Computed values

Compound, Space group, Method, Result
Y3Ru2Sn7, "Cmmm, orthorhombic", r²SCAN, Ru–Sn nearest-neighbor distance 2.53 Å; Y–Sn nearest-neighbor distance 3.24 Å
Ti5RhPt4, "P4/mmm, tetragonal", r²SCAN, Ti–Rh nearest-neighbor distance 2.68 Å; Ti–Pt nearest-neighbor distance 2.78 Å
Na2FeSn(PO4)3, "C2, monoclinic", r2SCAN+U, P–O nearest-neighbor distance 1.52 Å; Fe–O nearest-neighbor distance 1.90 Å; Sn–O nearest-neighbor distance 2.02 Å; Na–O nearest-neighbor distance 2.34 Å
ScPSe3S, "P-1, triclinic", r2SCAN+rVV10, P–S nearest-neighbor distance 2.07 Å; P–Se nearest-neighbor distance 2.16 Å; Sc–S nearest-neighbor distance 2.66 Å
KSbPo2, "C2/c, monoclinic", r2SCAN+rVV10, Sb–Po nearest-neighbor distance 2.91 Å; K–Po nearest-neighbor distance 3.48 Å
C5H3N3, "P212121, orthorhombic", r2SCAN+rVV10, C–H nearest-neighbor distance 1.08 Å; C–N nearest-neighbor distance 1.15 Å
AgGaGeSe4, "I-4, tetragonal", r2SCAN+rVV10, Ge–Se nearest-neighbor distance 2.38 Å; Ga–Se nearest-neighbor distance 2.41 Å; Ag–Se nearest-neighbor distance 2.63 Å
MgGa2Al2, C2/c, r²SCAN, Ga–Al nearest-neighbor distance 2.72 Å; Mg–Ga nearest-neighbor distance 2.84 Å
YCoC, P42/mmc, r²SCAN, Co–C nearest-neighbor distance 1.82 Å; Y–C nearest-neighbor distance 2.51 Å
strontium gallium tantalate, "C2/m, monoclinic", r²SCAN, Ga–O nearest-neighbor distance 1.98 Å; Ta–O nearest-neighbor distance 1.98 Å; Sr–O nearest-neighbor distance 2.59 Å
Y5Pd4Si6, "Immm, orthorhombic", r²SCAN, shortest Si–Si distance 2.40 Å; Pd–Si nearest-neighbor distance 2.49 Å; Y–Si nearest-neighbor distance 2.85 Å
SrPt3Ge2, "P63/mmc, hexagonal", r²SCAN, Pt–Ge nearest-neighbor distance 2.49 Å; shortest Pt–Pt distance 2.80 Å; Sr–Ge nearest-neighbor distance 3.33 Å
Y2Au3Ga4Al, "P-4m2, tetragonal", r²SCAN, Au–Ga nearest-neighbor distance 2.47 Å; Ga–Al nearest-neighbor distance 2.61 Å; Y–Ga nearest-neighbor distance 3.13 Å
Hf2Fe3Al, "P63/mmc, hexagonal", r²SCAN, shortest Fe–Fe distance 2.43 Å; Fe–Al nearest-neighbor distance 2.53 Å; Hf–Fe nearest-neighbor distance 2.93 Å
Sr2BiIn3O8, "R3m, rhombohedral", r²SCAN, Bi–O nearest-neighbor distance 2.14 Å; In–O nearest-neighbor distance 2.15 Å; Sr–O nearest-neighbor distance 2.33 Å
MnSnTe4, "P2/m, monoclinic", r2SCAN+rVV10, Mn–Te nearest-neighbor distance 2.73 Å; Sn–Te nearest-neighbor distance 2.93 Å
Sr3CaAg, "Cm, monoclinic", r²SCAN, Ca–Ag nearest-neighbor distance 3.16 Å; Sr–Ag nearest-neighbor distance 3.25 Å; shortest Sr–Sr distance 4.05 Å
Ca6Sn2Ge, "P-62m, hexagonal", r²SCAN, Ca–Ge nearest-neighbor distance 3.11 Å; Ca–Sn nearest-neighbor distance 3.16 Å
GaRhSe3, "Pnma, orthorhombic", r2SCAN+rVV10, Ga–Se nearest-neighbor distance 2.39 Å; Rh–Se nearest-neighbor distance 2.48 Å
CsK2MnCl6, "P21/c, monoclinic", r2SCAN+U+rVV10, Mn–Cl nearest-neighbor distance 2.32 Å; K–Cl nearest-neighbor distance 3.05 Å; Cs–Cl nearest-neighbor distance 3.31 Å
Cu2Au6Al, "P42/mnm, tetragonal", r²SCAN, Au–Al nearest-neighbor distance 2.61 Å; Cu–Au nearest-neighbor distance 2.70 Å
Mg2CoN2, "C2/m, monoclinic", r²SCAN, Co–N nearest-neighbor distance 1.80 Å; Mg–N nearest-neighbor distance 2.10 Å
PbPdIrO6, P-31c, r²SCAN, Ir–O nearest-neighbor distance 1.94 Å; Pd–O nearest-neighbor distance 2.00 Å; Pb–O nearest-neighbor distance 2.45 Å
FeRhPt4, P-1, r²SCAN, Fe–Rh nearest-neighbor distance 2.65 Å; Fe–Pt nearest-neighbor distance 2.67 Å; shortest Pt–Pt distance 2.70 Å
Cs2Mg2Po3, "C2/m, monoclinic", r2SCAN+rVV10, Mg–Po nearest-neighbor distance 2.77 Å; Cs–Po nearest-neighbor distance 3.76 Å
Ba2CuAl7, "P-4m2, tetragonal", r²SCAN, shortest Al–Al distance 2.63 Å; Cu–Al nearest-neighbor distance 2.63 Å; Ba–Al nearest-neighbor distance 3.46 Å
Rb2HgTiS4, Fddd, r2SCAN+rVV10, Ti–S nearest-neighbor distance 2.28 Å; Hg–S nearest-neighbor distance 2.52 Å; Rb–S nearest-neighbor distance 3.42 Å
TlMn3I8, "R-3m, rhombohedral", r2SCAN+U+rVV10, Mn–I nearest-neighbor distance 2.92 Å; Tl–I nearest-neighbor distance 3.14 Å
V4CAs2N, P-3m1, r²SCAN, V–N nearest-neighbor distance 2.05 Å; V–C nearest-neighbor distance 2.07 Å; V–As nearest-neighbor distance 2.55 Å
pyrophosphoryl fluoride, "Pcca, orthorhombic", r2SCAN+rVV10, P–O nearest-neighbor distance 1.45 Å; P–F nearest-neighbor distance 1.53 Å
holmium(III) sulfide, "Pnma, orthorhombic", r²SCAN, Ho–S nearest-neighbor distance 2.72 Å
La2ZrPd9, "P4/mmm, tetragonal", r²SCAN, shortest Pd–Pd distance 2.80 Å; Zr–Pd nearest-neighbor distance 2.80 Å; La–Pd nearest-neighbor distance 2.92 Å